Simulation summary

DFT-PBEsol predicts that Cd3Hg2S4Se (space group R3m, no. 160) (+1% biaxial strain in the (0001) plane) has a minimum optical phonon frequency ω_min at the Γ point (imaginary modes negative) of 21.07 cm^-1.

r2SCAN+rVV10 gives AlNb4Te8 (space group R3m, no. 160) a bulk elastic modulus of 62 GPa.